Calculated properties

HSE06 run on a-Ta₂O₅, Ce(Ta) center (remark: this method failed its lab check; a learned potential made the glass) finished: CTL standard deviation across sites, (0/-1), relative to E_VBM = 0.31 eV, CTL standard deviation across sites, (-1/-2), relative to E_VBM = 0.33 eV
HSE06 run on amorphous Ga2O3, electrons trapped by the film itself (remark: this method failed its lab check; a learned potential made the glass; often metastable) finished: CTL standard deviation across sites, (0/-2), relative to E_VBM = 0.29 eV
HSE06 run on a-Si₂N₂O, N(O) center (remark: this method failed its lab check in oxides; a learned potential made the glass) finished: CTL standard deviation across sites, (+1/0), relative to E_VBM = 0.74 eV, CTL standard deviation across sites, (0/-1), relative to E_VBM = 0.38 eV
HSE06 run on a-SiO₂, Mn(Si) center (remark: this method failed its lab check; a learned potential made the glass; HSE06 spreads holes too much in silica) finished: CTL standard deviation across sites, (+1/0), relative to E_VBM = 0.22 eV, CTL standard deviation across sites, (0/-1), relative to E_VBM = 0.23 eV, CTL standard deviation across sites, (-1/-2), relative to E_VBM = 0.29 eV
HSE06 run on a-GeO₂, Ga(Ge) center (remark: this method failed its lab check; a learned potential made the glass; only 3 of 6 sites gave a value; often metastable; the carrier often lies away from the defect) finished: CTL standard deviation across sites, (-1/-2), relative to E_VBM = 0.07 eV